compound	symmetry	case	experiment	functional	remark	result
Ba11Os4O24	I4_1/a	-	-	r²SCAN shifted to the HSE06 gap	-	calculated onset above band gap 0.03 eV; onset of direct absorption at 10 per μm 1.48 eV; direct absorption at 589 nm 3.6 per μm; efficiency of an ideal solar cell 0.5 μm thick by direct absorption 29.6 %
amorphous B15Co57Fe28	-	-	-	r2SCAN	a learned potential made the glass	harmonic heat capacity (100 K) 0.229 J/(g K); harmonic heat capacity (150 K) 0.322 J/(g K); harmonic heat capacity (200 K) 0.375 J/(g K); harmonic heat capacity (250 K) 0.408 J/(g K); harmonic heat capacity (300 K) 0.429 J/(g K); harmonic heat capacity (400 K) 0.453 J/(g K)
Li5Mg2Ag5	C2/m	-	-	r2SCAN	-	plasma frequency 5.94 eV; rms Fermi velocity 8.73 ×10⁵ m/s; resistivity times mean free path 13.2 ×10⁻¹⁶ Ω m²; lowest plasma frequency 5.68 eV; highest plasma frequency 6.21 eV; resistivity times mean free path along best axis 11.8 ×10⁻¹⁶ Ω m²
La3Zn4Ga4	Immm	-	-	r2SCAN	-	energy of formation -0.60 eV per atom
Sr5CaO6	C2/m	-	-	r2SCAN	-	shear modulus 62.1 GPa; Young's modulus 153 GPa; Poisson ratio 0.23; density 4.78 g/cm³; hydrostatic bulk modulus 96.3 GPa; universal anisotropy index 0.03
Ag2Au4In3	C2/m	-	-	r2SCAN	-	resistivity times mean free path along worst axis 15.7 ×10⁻¹⁶ Ω m²
In3Ga3SSe5	Cm	+1.5% biaxial strain parallel to (001), zero out-of-plane strain	-	SevenNet-0+D3(BJ) (machine-learned potential)	-	lowest optical phonon at the zone centre (negative if imaginary) 34.24 cm⁻¹
amorphous SiO2-B2O3-ZrO2 (17.6 mol% B2O3 and 10.6 mol% ZrO2, balance SiO2)	-	-	-	r²SCAN+rVV10	a learned potential made the glass	mean Born charge (B) 2.28 e; mean Born charge (O) -1.66 e; mean Born charge (Si) 3.32 e; mean Born charge (Zr) 4.08 e
Na2PtO3	Fddd	electrons in the conduction band	-	r²SCAN + SOC	-	Seebeck coefficient at 900 K (doping 1e+18 per cm³) -766 μV/K; Seebeck coefficient at 900 K (doping 1e+19 per cm³) -567 μV/K; Seebeck coefficient at 900 K (doping 1e+20 per cm³) -369 μV/K; Seebeck coefficient at 900 K (doping 1e+21 per cm³) -174 μV/K
VCrRhIr	Pmmm	-	-	r2SCAN	-	sizes of spin moments (with spin-orbit coupling, Cr) 2.63 μB
Mn6GePo4	P4/n	-	-	r²SCAN+rVV10	-	density 7.14 g/cm³; energy above competing phases 152 meV/atom; cohesive energy 3.30 eV/atom
Sn3Zn2Te5	R-3m	-	-	PBEsol	-	density of states within about 0.2 eV of the Fermi level 0.188 states/eV per atom
ScMg2Zr	P4mm	-	-	r2SCAN	-	states at the Fermi level per eV per atom of its element (Sc 3d) 0.49; states at the Fermi level per eV per atom of its element (Zr 4d) 0.44
Ni2N (dinickel nitride)	Pbcn	-	-	HSE06	-	density of states within about 0.4 eV of the Fermi level 0.441 states/eV per atom
NaZr2BiTe2	R-3m	at 1.5 GPa	-	r2SCAN	-	change in volume -2.909 %
Y7OsBr12	R-3	-	-	r²SCAN+rVV10	-	states at the Fermi level 0.20 per eV per atom
Mg2SiO4 (magnesium orthosilicate)	P-3m1	+3% (0001) biaxial strain	unstrained Mg2SiO4 (forsterite): refractive index 1.67 (at 589 nm, single value for birefringent crystal); unstrained Mg2SiO4 (forsterite, Pnma): size of the birefringence 0.035 (at 589 nm, gamma minus alpha)	r2SCAN	-	lowest optical phonon at the zone centre (negative if imaginary) 158.5 cm⁻¹; mean electronic relative permittivity 2.692; long-wavelength refractive index (mean over directions) 1.641; birefringence (extraordinary less ordinary index) 0.013
KInGa2Br8	P-3	-	-	r²SCAN+rVV10	-	electron mass (in the ab plane) 0.49 m_e; electron mass (along c) 0.45 m_e
MgZn3Se4	P-43m	missing Zn atom (v_{Zn}), at the allowed chemical potentials that minimize its formation energy	-	r²SCAN with HSE06 band edges	-	formation energy with Fermi level at valence band top (charge +2) 1.49 eV; formation energy with Fermi level at valence band top (charge -1) 2.75 eV; formation energy with Fermi level at valence band top (charge -2) 4.01 eV
cubic potassium cobalt fluoride	-	-	-	revPBE+D3	-	energy of formation -2.16 eV per atom
C10H13ClO2	P2_1	-	-	r²SCAN+rVV10	-	elastic constant (C46) 1.2 GPa
Pd3Au4Bi	I4/mmm	-	-	r2SCAN	-	interband ε2 (0.5 eV) 67; interband ε2 (0.75 eV) 64; interband ε2 (1 eV) 48; interband ε2 (1.25 eV) 41; interband ε2 (1.5 eV) 33; interband ε2 (2 eV) 20
Y3ZrSb5	P6_3/mcm	recoil-free γ-ray resonance absorption by antimony-121	-	r²SCAN+rVV10	-	mean isomer shift against InSb 0.25 mm/s
AgBrCl	Cm	-	-	r²SCAN+rVV10	-	field gradient Vzz (Cl) -12.5 ×10²¹ V/m²; field gradient's asymmetry (Cl) 0.08; quadrupole coupling size (Cl) 24.7 MHz; highest NQR line (Cl) 12.4 MHz